First-principles data

[r2SCAN meta-GGA] monoclinic FGaO6P2 (space group C2/c, no. 15), (021)-oriented surface, O termination above PO2F, from the bulk band edges: E_vac − E_CBM = 4.16 eV
[mTASK] InAl3P3As (space group Cm), (010) surface, 9.9 Å film: E_vac − E_CBM = 3.79 eV
[r2SCAN meta-GGA] orthorhombic BaF5Sb (space group Pbcm, no. 57), (011)-oriented surface, F termination above F, F, F and SbF, from the bulk band edges: E_vac − E_CBM = 1.62 eV
[HSE06 hybrid DFT] R-Nb2O5, (001)-oriented surface, O termination above Nb, from the bulk band edges: E_vac − E_CBM = 5.70 eV; vs measured: Nb2O5 (phase not stated): surface electron affinity 4.25 eV
[HSE06 hybrid DFT] orthorhombic Ag2BS4Sb (space group Pmn21, no. 31), (100)-oriented surface, half a plane of Ag termination above S, SbBS2, S, 2 Ag and S, from the bulk band edges: E_vac − E_CBM = 4.53 eV
[r2SCAN meta-GGA] trigonal Cd2CsNaSb2 (space group P-3m1, no. 164), (11-20)-oriented surface, 4.8 Å film: E_vac − E_CBM = 2.55 eV
[r2SCAN meta-GGA] trigonal ordered Mg0.2Zn0.8S (space group P3m1, no. 156), (11-20)-oriented surface, MgZn4S5 termination above MgZn4S5, from the bulk band edges: E_vac − E_CBM = 3.43 eV
[HSE06 hybrid DFT] MgNb2O4 (space group Pbcm), (010) surface, ending in half a plane of Mg over 2 O, 2 Nb, 2 O, Mg and 2 O, from the bulk band edges: E_vac − E_CBM = 0.02 eV
[r2SCAN+rVV10] orthorhombic BNO10Pb6 (space group Pmmn, no. 59), (011)-oriented surface, O termination above O, from the bulk band edges: E_vac − E_CBM = 3.51 eV
[r2SCAN+U] monoclinic MnO6V2 (space group C2/c, no. 15), (110)-oriented surface, O (out of VO) termination above V (out of VO) and 2 O, from the bulk band edges: E_vac − E_CBM = 5.84 eV
[r2SCAN+rVV10] monoclinic Cl2Co2O3Te (space group P21/m, no. 11), atomically thin sheet, 1 layer: E_vac − E_CBM = 5.86 eV
[r2SCAN+SOC] orthorhombic IrPTe (space group Pbca, no. 61), (001)-oriented surface, 6.1 Å film: E_vac − E_CBM = 4.21 eV
[r2SCAN meta-GGA] tetragonal O25Ta9V (space group I-4, no. 82), (120)-oriented surface, O termination above O, O and O, from the bulk band edges: E_vac − E_CBM = 5.05 eV
[HSE06 hybrid DFT] tetragonal ordered Mg0.6Hg0.4Se (space group I-4m2, no. 119), (1110)-oriented surface, Mg3Hg2Se5 termination above Mg3Hg2Se5, from the bulk band edges: E_vac − E_CBM = 4.62 eV
[HSE06 hybrid DFT] monoclinic Cl11CsHg5 (space group C2/m, no. 12), (110)-oriented surface, Cl termination above Cl and Hg, from the bulk band edges: E_vac − E_CBM = 3.94 eV
[HSE06 hybrid DFT] trigonal BaHfO8V2 (space group P-3m1, no. 164), (10-12)-oriented surface, O termination above O, from the bulk band edges: E_vac − E_CBM = 3.74 eV
[r2SCAN+D3(BJ)-ATM] KLiO (space group Cmce), (001) surface, 9.6 Å film: E_vac − E_CBM = 1.73 eV
[HSE06 hybrid DFT] hexagonal BaO9Si3Ti (space group P-6c2, no. 188), (0001)-oriented surface, half a plane of BaTi termination above 3 O, from the bulk band edges: E_vac − E_CBM = -0.33 eV
[DFT (PBEsol)] orthorhombic Cu3InO2 (space group Cmce, no. 64), (110)-oriented surface, 11.4 Å film: E_vac − E_CBM = 4.23 eV
[r2SCAN meta-GGA] orthorhombic Br4Li2Mg (space group Cmmm, no. 65), (010)-oriented surface, MgBr2 termination above Br, from the bulk band edges: E_vac − E_CBM = 1.75 eV
[r2SCAN+rVV10] orthorhombic As4Ca3In2 (space group Pnnm, no. 58), (010)-oriented surface, Ca termination above As, from the bulk band edges: E_vac − E_CBM = 2.52 eV
[HSE06 hybrid DFT] orthorhombic F5Rb2Sb (space group Cmcm, no. 63), (001)-oriented surface, 10.2 Å film: E_vac − E_CBM = 1.32 eV
[DFT-LDA] monoclinic Hf3S2Se6Ti (space group C2, no. 5), atomically thin sheet, 2 layers: E_vac − E_CBM = 5.60 eV
[r2SCAN+U] orthorhombic Mn2O5Sr2 (space group Pbam, no. 55), (110)-oriented surface, MnO termination above Sr, from the bulk band edges: E_vac − E_CBM = 2.52 eV
[DFT (PBEsol)] MoReS6Ta, neutral Mo-on-S antisite (Mo_S) (next to 1 Re and 2 Ta) in a sheet, 27-atom cell (remark: doubtful): E_vac − E_CBM = 4.51 eV
[r2SCAN meta-GGA] CaMg2Ga2N4 (space group Cm), (010) surface, ending in CaMg2Ga2N4 over CaMg2Ga2N4, from the bulk band edges: E_vac − E_CBM = 2.60 eV
[HSE06 hybrid DFT] orthorhombic BiInTe (space group Pnma, no. 62), (100)-oriented surface, InTe termination above Bi, from the bulk band edges: E_vac − E_CBM = 4.46 eV
[HSE06 hybrid DFT] rhombohedral BiSb3Te6 (space group R3m, no. 160), (0001)-oriented surface, Te termination above Bi, from the bulk band edges: E_vac − E_CBM = 4.42 eV
[r2SCAN meta-GGA] AuBiSr2, thin film exposing the (110) face, about 8 Å thick, with Sb for the outermost Bi: E_vac − E_CBM = 2.89 eV
[r2SCAN meta-GGA] hexagonal BaNbO3 (space group P63/mmc, no. 194), (10-10)-oriented surface, half a plane of Ba2O2 termination above 2 O, from the bulk band edges (remark: The ionisation energy lies outside the usual range, so it may be wrong): E_vac − E_CBM = 1.40 eV
[r2SCAN meta-GGA] orthorhombic O4Rh2Sr (space group Pmmn, no. 59), (011)-oriented surface, half a plane of O termination above Sr, 2 O and 4 Rh, from the bulk band edges: E_vac − E_CBM = 2.41 eV
[HSE06 hybrid DFT] hexagonal CsNdO2 (space group P63/mmc, no. 194), (11-20)-oriented surface, CsNdO2 termination above CsNdO2, from the bulk band edges (remark: 4f levels left out): E_vac − E_CBM = -0.60 eV